At the MACE-MPA-0 (machine-learned potential) level, La3PTe2 in I4/mmm shows a unit cell volume (Z = 2) of 381.3 Å³.